{"compound": "Ru6Al5Ge", "space_group": "Cmmm, No. 65", "method": "r²SCAN", "energy above hull [meV/atom]": 0.0, "cohesive energy [eV/atom]": 5.63, "states at Fermi level [per eV per atom]": 0.70, "unenhanced Sommerfeld coefficient [mJ/(mol K²)]": 19.8, "density [g/cm³]": 8.49}
{"compound": "RhSn2", "space_group": "I4/mcm, No. 140", "system": "-2% biaxial strain in the (110) plane", "method": "PBEsol+DMFT", "electronic heat capacity coefficient γ [mJ/(mol K²)]": 2.892}
{"compound": "Rb4CoH6", "space_group": "Im-3m, No. 229", "method": "r²SCAN", "energy above hull [meV/atom]": 70, "cohesive energy [eV/atom]": 2.16, "states at Fermi level [per eV per atom]": 0.17, "unenhanced Sommerfeld coefficient [mJ/(mol K²)]": 4.3, "density [g/cm³]": 2.55}
{"compound": "Rb3Ag2CrCl9", "space_group": "P-3m1, No. 164", "method": "r²SCAN+U+rVV10", "energy above hull [meV/atom]": 14, "states at Fermi level [per eV per atom]": 0.14, "unenhanced Sommerfeld coefficient [mJ/(mol K²)]": 5.0, "density [g/cm³]": 3.66}
{"compound": "Ba2Zn3In4Sn", "space_group": "P-4m2, No. 115", "method": "r²SCAN", "energy above hull [meV/atom]": 55, "cohesive energy [eV/atom]": 2.56, "states at Fermi level [per eV per atom]": 0.37, "unenhanced Sommerfeld coefficient [mJ/(mol K²)]": 8.8, "density [g/cm³]": 6.53, "formation energy with spin-orbit coupling [eV/atom]": -0.424}
{"compound": "CoCu2Al", "space_group": "C2/m, No. 12", "system": "(010) surface plane, 4.0 Å film", "method": "PBEsol+DMFT", "electronic heat capacity coefficient γ [mJ/(mol K²)]": 42.00}
{"compound": "Cu2TeBr", "space_group": "P4mm, No. 99", "method": "r²SCAN+rVV10", "energy above hull [meV/atom]": 19, "cohesive energy [eV/atom]": 3.26, "states at Fermi level [per eV per atom]": 0.28, "unenhanced Sommerfeld coefficient [mJ/(mol K²)]": 2.64, "density [g/cm³]": 6.07, "formation energy with spin-orbit coupling [eV/atom]": -0.198}
{"compound": "MnNi12Ge3", "space_group": "P4/mmm, No. 123", "method": "r²SCAN", "energy above hull [meV/atom]": 12, "cohesive energy [eV/atom]": 4.64, "states at Fermi level [per eV per atom]": 0.61, "unenhanced Sommerfeld coefficient [mJ/(mol K²)]": 23.0, "density [g/cm³]": 9.15}
{"compound": "Mg70Ga20Zn10 amorphous alloy (at.%)", "method": "r²SCAN", "remark": "a learned potential made the glass", "vibrational entropy at 300 K [k_B per atom]": 4.17, "zero-point energy [meV/atom]": 30.5}
{"compound": "BaIrAsF", "space_group": "P4/nmm, No. 129", "method": "r²SCAN", "energy above hull [meV/atom]": 0.0, "cohesive energy [eV/atom]": 5.27, "states at Fermi level [per eV per atom]": 0.33, "unenhanced Sommerfeld coefficient [mJ/(mol K²)]": 3.08, "density [g/cm³]": 8.64, "formation energy with spin-orbit coupling [eV/atom]": -2.030}
{"compound": "La2FeGeO6", "space_group": "P-1, No. 2", "method": "r²SCAN+U", "isochoric heat capacity (50 K) [J/(mol K)]": 37, "isochoric heat capacity (100 K) [J/(mol K)]": 92, "isochoric heat capacity (200 K) [J/(mol K)]": 165, "isochoric heat capacity (298 K) [J/(mol K)]": 201, "isochoric heat capacity (600 K) [J/(mol K)]": 235, "isochoric heat capacity (1000 K) [J/(mol K)]": 244}
{"compound": "Y4C2Te", "space_group": "R-3m, No. 166", "method": "r²SCAN+rVV10", "energy above hull [meV/atom]": 55, "cohesive energy [eV/atom]": 5.81, "states at Fermi level [per eV per atom]": 0.44, "unenhanced Sommerfeld coefficient [mJ/(mol K²)]": 7.21, "density [g/cm³]": 5.26, "formation energy with spin-orbit coupling [eV/atom]": -0.768}